First-principles data

Q: What does r2SCAN meta-GGA give for CaY₃Se₄ (space group Cmmm)?
A: The elastic stiffness C44 is 26.4 GPa, the elastic stiffness C55 is 81.2 GPa and the elastic stiffness C66 is 26.3 GPa.

Task: estimate the r2SCAN meta-GGA result for Pd6Cu2Ga (space group Fmmm).
Answer: elastic stiffness C11 240 GPa, elastic stiffness C12 162 GPa, elastic stiffness C13 116 GPa, elastic stiffness C22 201 GPa, elastic stiffness C23 166 GPa and elastic stiffness C33 242 GPa

Q: What does r2SCAN meta-GGA give for MgZr₂Pt₉ (space group P4/mmm)?
A: The elastic stiffness C11 is 326 GPa, the elastic stiffness C12 is 175 GPa, the elastic stiffness C13 is 179 GPa, the elastic stiffness C33 is 323 GPa, the elastic stiffness C44 is 121 GPa and the elastic stiffness C66 is 118 GPa.

Q: What does r2SCAN+rVV10 give for C₂₉H₂₉NO₈S₂ (space group P1)?
A: The elastic stiffness C11 is 20.7 GPa, the elastic stiffness C12 is 7.3 GPa, the elastic stiffness C13 is 8.0 GPa, the elastic stiffness C22 is 21.3 GPa, the elastic stiffness C23 is 9.6 GPa and the elastic stiffness C33 is 17.8 GPa.

Task: estimate the r2SCAN meta-GGA result for Sr₅NbN₅ (space group Pbcm).
Answer: elastic stiffness C44 40.5 GPa, elastic stiffness C55 40.0 GPa and elastic stiffness C66 22.3 GPa

Q: What does r2SCAN meta-GGA give for Nb₂O₃ (space group R-3)?
A: The elastic stiffness C15 is -17.8 GPa.

Q: What does r2SCAN+U give for Cs₂Mn(SO₄)F₃ (space group P2₁/c)?
A: The elastic stiffness C11 is 58.0 GPa, the elastic stiffness C12 is 16.6 GPa, the elastic stiffness C13 is 17.1 GPa, the elastic stiffness C22 is 41.9 GPa, the elastic stiffness C23 is 24.5 GPa and the elastic stiffness C33 is 47.1 GPa.

Q: What does r2SCAN+rVV10 give for Ag₄Hg₃Sn₂Se₉ (space group P1)?
A: The elastic stiffness C44 is 8.4 GPa, the elastic stiffness C55 is 8.9 GPa, the elastic stiffness C66 is 12.7 GPa, the elastic stiffness C14 is -0.8 GPa, the elastic stiffness C15 is -3.9 GPa and the elastic stiffness C16 is 2.0 GPa.

Task: estimate the r2SCAN+rVV10 result for H₂SO₄ (space group C2/c).
Answer: elastic stiffness C46 -1.6 GPa

Q: What does r2SCAN meta-GGA give for CoNiSn2 (space group P2/m)?
A: The elastic stiffness C44 is 64.5 GPa, the elastic stiffness C55 is 50.7 GPa, the elastic stiffness C66 is 58.8 GPa, the elastic stiffness C15 is -9.9 GPa, the elastic stiffness C25 is -9.4 GPa and the elastic stiffness C35 is 2.2 GPa.

Task: estimate the r2SCAN+rVV10 result for C₃H₃O₃N₂Br (space group P2₁/m).
Answer: elastic stiffness C11 17.6 GPa, elastic stiffness C12 4.5 GPa, elastic stiffness C13 15.4 GPa, elastic stiffness C22 22.4 GPa, elastic stiffness C23 3.5 GPa and elastic stiffness C33 51.5 GPa

Task: estimate the r2SCAN+rVV10 result for ordered Y₃PtTe₁.₅Se₀.₅ (space group C2/m).
Answer: elastic stiffness C46 12.3 GPa

Q: What does r2SCAN meta-GGA give for Ca₂Mg₃Ga₂ (space group C2/m)?
A: The elastic stiffness C11 is 64.4 GPa, the elastic stiffness C12 is 29.9 GPa, the elastic stiffness C13 is 21.6 GPa, the elastic stiffness C22 is 76.5 GPa, the elastic stiffness C23 is 27.6 GPa and the elastic stiffness C33 is 65.2 GPa.

Task: estimate the r2SCAN meta-GGA result for Ag₂CdSiTeS₃ (space group Cm).
Answer: elastic stiffness C44 22.6 GPa, elastic stiffness C55 17.5 GPa, elastic stiffness C66 10.1 GPa, elastic stiffness C15 0.3 GPa, elastic stiffness C25 0.5 GPa and elastic stiffness C35 2.1 GPa

Q: What does r2SCAN meta-GGA give for ScAuZn11 (space group C2/m)?
A: The elastic stiffness C11 is 153 GPa, the elastic stiffness C12 is 71.9 GPa, the elastic stiffness C13 is 73.2 GPa, the elastic stiffness C22 is 160 GPa, the elastic stiffness C23 is 78.0 GPa and the elastic stiffness C33 is 163 GPa.

Q: What does r2SCAN+rVV10 give for CH₄O₇P₂Pu (space group P-1)?
A: The elastic stiffness C45 is 7.1 GPa, the elastic stiffness C46 is -4.1 GPa and the elastic stiffness C56 is -4.7 GPa.

Task: estimate the r2SCAN meta-GGA result for UVN₂ (space group Pnma).
Answer: elastic stiffness C44 130 GPa, elastic stiffness C55 144 GPa and elastic stiffness C66 136 GPa

Q: What does r2SCAN meta-GGA give for Rb₃VO(CO₃)(O₂)₂ (space group Cm)?
A: The elastic stiffness C46 is -0.6 GPa.

Q: What does r2SCAN meta-GGA give for Ca₂MgRuO₆ (space group C2/m)?
A: The elastic stiffness C44 is 41.0 GPa, the elastic stiffness C55 is 78.1 GPa, the elastic stiffness C66 is 41.8 GPa, the elastic stiffness C15 is -5.2 GPa, the elastic stiffness C25 is -5.5 GPa and the elastic stiffness C35 is -23.1 GPa.

Q: What does r2SCAN meta-GGA give for Sr₃TeO₆ (space group P2₁/c)?
A: The elastic stiffness C44 is 55.8 GPa, the elastic stiffness C55 is 47.7 GPa, the elastic stiffness C66 is 66.2 GPa, the elastic stiffness C15 is -1.4 GPa, the elastic stiffness C25 is 14.9 GPa and the elastic stiffness C35 is -17.3 GPa.

Q: What does r2SCAN meta-GGA give for CaZr₂TeO₈ (space group Cmmm)?
A: The elastic stiffness C11 is 414 GPa, the elastic stiffness C12 is 19.2 GPa, the elastic stiffness C13 is 135 GPa, the elastic stiffness C22 is 350 GPa, the elastic stiffness C23 is 106 GPa and the elastic stiffness C33 is 369 GPa.

Q: What does r2SCAN meta-GGA give for Ti₄Fe₅Al (space group P4/mmm)?
A: The elastic stiffness C11 is 412 GPa, the elastic stiffness C12 is 102 GPa, the elastic stiffness C13 is 101 GPa, the elastic stiffness C33 is 409 GPa, the elastic stiffness C44 is 93.1 GPa and the elastic stiffness C66 is 104 GPa.

Task: estimate the r2SCAN meta-GGA result for MgHfPt₆ (space group P4/mmm).
Answer: elastic stiffness C11 328 GPa, elastic stiffness C12 173 GPa, elastic stiffness C13 179 GPa, elastic stiffness C33 321 GPa, elastic stiffness C44 121 GPa and elastic stiffness C66 116 GPa

Q: What does r2SCAN meta-GGA give for La₂Pt₂Al (space group C2/c)?
A: The elastic stiffness C11 is 142 GPa, the elastic stiffness C12 is 75.9 GPa, the elastic stiffness C13 is 72.0 GPa, the elastic stiffness C22 is 132 GPa, the elastic stiffness C23 is 80.0 GPa and the elastic stiffness C33 is 137 GPa.